sodium neptunium chloride (Na3NpCl6) in R-3 / r²SCAN+rVV10 / E_hull 60 meV atom⁻¹ / atomization energy per atom 3.86 eV/atom / density ρ 3.18 g/cc / ΔH_f (incl. SOC) -2.218 eV/atom
Y-Ta-Co compound YTaCo2 in P4/mmm / DFT-r2SCAN / unscreened Drude plasma energy 3.31 eV / smallest principal Drude plasma energy ħω_p 1.92 eV / ħω of the lowest plasmon 14.88 eV / solar absorptance at zero transmittance 49 % / daylight transmittance of a 10 nm film 21 % / spectral width of the hyperbolic regime 0.00 eV
potassium strontium manganese bromide (KSrMnBr5) in C2/c / r²SCAN+U+rVV10 / magnetic moment at the Mn site 4.43 Bohr magnetons
cubic LaTiO3 / r²SCAN+U / EFG tensor eigenvalue V_zz for La 0.00 ×10²¹ V/m² / EFG tensor eigenvalue V_zz for Ti 0.00 ×10²¹ V/m² / EFG tensor eigenvalue V_zz for O -1.69 ×10²¹ V/m² / EFG asymmetry (O) 0.00 / unsigned quadrupole coupling constant (QCC) of O 1.05 MHz / highest O NQR frequency 0.315 MHz
GdFeO3-type BaZrS3, Al dopant on a Zr site / r²SCAN+rVV10 with HSE06 band edges / (3+/−) transition level above the valence band 0.76 eV / (3+/−) transition level below the conduction band 1.05 eV
rubidium thallium gold iodide (RbTlAu2I4) in I222 / PET-MAD-S 1.6 (machine-learned potential) / VRH shear modulus G 4.02 GPa / Young's modulus E in the Hill approximation 10.77 GPa / Poisson's ratio (Voigt–Reuss–Hill average) 0.338 / longitudinal sound velocity v_l (polycrystalline) 1.630 km s⁻¹ / polycrystalline transverse sound velocity 0.807 km s⁻¹ / Debye temperature from elastic wave velocities 78.83 K
sodium silver copper fluoride (Na2AgCuF6) in P2_1/c / DFT-r2SCAN / E_hull 0.0 meV atom⁻¹ / atomization energy per atom 3.59 eV/atom / density ρ 4.37 g/cc
rutile (TiO2), F dopant on an O site / r²SCAN with HSE06 band edges (remark: further charges may be stable) / zero-phonon line energy E_ZPL for capture of a hole by the defect with charge 0 3.20 eV / relaxation energy for hole capture in charge state 0 0.71 eV / ⟨ħω⟩ (h⁺ capture, initial q = 0) 82 meV / lower bound on the HR factor for hole capture at charge 0 8.7 / classical barrier for nonradiative hole capture in charge state 0 2.17 eV / vertical emission energy for radiative hole capture by the 0 state 2.49 eV
BaSrAmSbO6 in P-1 / DFT-r2SCAN / magnetic moment per atom 0.60 Bohr magnetons per atom
R3m GeTe(11-20)/P6_3/mmc SrIn2P2(0001) / r²SCAN+rVV10 / ideal work of separation (W_sep) 1.24 J m-2 / minimum interfacial distance 2.68 Å
ZnSb2O4 in P42/mbc, F on O's site, site 8h at 0.14 0.4 0 / r²SCAN with HSE06 band edges / number of unpaired electrons per defect of charge +1 0.00 / number of unpaired electrons per defect of charge 0 1 / number of unpaired electrons per defect of charge -1 0.00
Ge7SiC8 in R3m / MS0 / near-Fermi-level density of states (DOS, window half-width ≈ 0.4 eV) 0.147 states/eV per atom
Ba8Ca3HgSe4O24 in Pm-3m, (311) surface / DFT-r2SCAN / surface formation energy 1.03 J m-2
crystalline W3Ca on an amorphous Al2O3 substrate, interfacial oxygen 4.5 nm⁻² / r²SCAN with HSE06 band edges (remark: a learned potential made the glass; doubtful) / hole Schottky barrier 5.008 eV
P6322 Ni3N(10-11) on Fm-3m GeTe(110) / r²SCAN+rVV10 with HSE06 band edges (remark: this method failed a lab check: a barrier's change between two metals on one substrate) / electron Schottky barrier 0.38 eV / hole Schottky barrier -0.10 eV
ScSb3Se4Te2 in Cm / r²SCAN+D3(BJ) (remark: without LO-TO splitting) / highest optical phonon frequency at Γ 247 cm⁻¹
antiperovskite Ca3BiN in Pm-3m / DFT-r2SCAN / mean LO phonon frequency ω_LO 37 meV
GaVO3 in P21/m / r²SCAN+U / EFG tensor eigenvalue V_zz for Ga -6.49 ×10²¹ V/m² / EFG asymmetry (Ga) 0.93 / unsigned quadrupole coupling constant (QCC) of Ga 26.8 MHz / highest Ga NQR frequency 15.2 MHz / EFG tensor eigenvalue V_zz for V 5.71 ×10²¹ V/m² / EFG asymmetry (V) 0.52
Ga3As2Sb in P3m1 / DFT-r2SCAN / density ρ 5.362 g/cc / average distance from each atom to its closest neighbor 2.484 Å / lattice constant a 4.124 Å / mean distance d_avg of the 4 nearest atoms from the Ga site 2.527 Å
Pd-Ag-Zn compound Pd3Ag2Zn in Cmmm / DFT-r2SCAN / reflectance at 450 nm 55 % / reflectance at 550 nm 60 % / reflectance at 633 nm 61 % / reflectance at 650 nm 61 %
Cs4Ni3F10 in Cmce / r²SCAN+U (remark: without LO-TO splitting) / highest optical phonon frequency at Γ 482 cm⁻¹
Cs3Rb2CuSbAs in R3m / evGW@r²SCAN / calculated direct band gap 2.309 eV
calcium cobalt titanium oxide (CaCo3Ti4O12) in R3 / HSE06, on the structure from r²SCAN+U, of the electrons alone, at long wavelengths / refractive index n 2.356 / optical anisotropy Δn 0.027
Sr2Au2In in C2/c / DFT-r2SCAN / EFG tensor eigenvalue V_zz for Sr 3.47 ×10²¹ V/m² / EFG asymmetry (Sr) 0.67 / unsigned quadrupole coupling constant (QCC) of Sr 25.6 MHz / highest Sr NQR frequency 4.10 MHz / EFG tensor eigenvalue V_zz for In -1.92 ×10²¹ V/m² / EFG asymmetry (In) 0.91
GaPSeS3 in P1, interstitial Se, in the growth that favours it most / r²SCAN with HSE06 band edges (remark: further charges may be stable) / formation energy (charge +2, Fermi level at VBM) 0.07 eV / formation energy (charge +1, Fermi level at VBM) 0.84 eV / formation energy (charge 0, Fermi level at VBM) 1.27 eV / formation energy (charge -1, Fermi level at VBM) 4.25 eV / formation energy (charge -2, Fermi level at VBM) 7.15 eV
hafnium titanium indium carbide (HfTi2InC) in P4/mmm / DFT-r2SCAN / average interband dielectric loss factor ε″ over the 800–2500 nm band 20
Nd-Mg-Ni compound NdMg5Ni in Cmcm / DFT-r2SCAN / absorption cross section per unit volume of a small sphere in water from 400 to 700 nm 15 μm²/μm³ / absorption cross section per unit volume of a small sphere in water from 700 to 1350 nm 3.8 μm²/μm³
In-Sn-Bi compound InSnBi in I4mm / MACE-MPA-0 (machine-learned potential) (remark: doubtful: it relaxed to a cell whose proportions differ from the given one's by over 8%) / average volume per atom 29.3 Å³ per atom
indium selenide (InSe) in Pnnm, temperature: 300 / Boltzmann equation in r²SCAN+rVV10 / orientation-averaged phonon thermal conductivity at 300 K from r²SCAN Boltzmann transport calculations 3.74 W/mK / lattice thermal conductivity along the least conductive direction at 300 K (BTE, r2SCAN) 2.37 W/mK / ratio of maximum to minimum directional lattice thermal conductivity at 300 K from the Boltzmann transport equation with the r2SCAN functional 1.96 / mean ratio of phonon line width to phonon frequency at 300 K (DFT-BTE, r2SCAN) 1.54 % / proportion of κ_L due to wave-like phonon tunnelling at 300 K (Boltzmann equation, r2SCAN) 2.16 % [expt.: InSe (γ, R3m): thermal conductivity 1.74 W/(m K) (along c)]
Ta-Pt-Pd compound Ta2PtPd in Cmmm, +1.5% biaxial strain in the (001) plane, other dimensions held / DFT-r2SCAN / frequency of the lowest Γ-point optical mode (negative values denote imaginary frequencies) 56.04 cm⁻¹
La-Cu-In-Al compound La2Cu4InAl3 in P-4m2 / DFT-r2SCAN / unscreened Drude plasma energy 4.74 eV / smallest principal Drude plasma energy ħω_p 4.24 eV / ħω of the lowest plasmon 12.78 eV / Q_LSP (−ε′/ε″) at 633 nm 0.05 / solar absorptance at zero transmittance 38 % / daylight transmittance of a 10 nm film 32 %
TlIBr in I4/mmm / r²SCAN+rVV10 / ΔH_f -0.62 eV/atom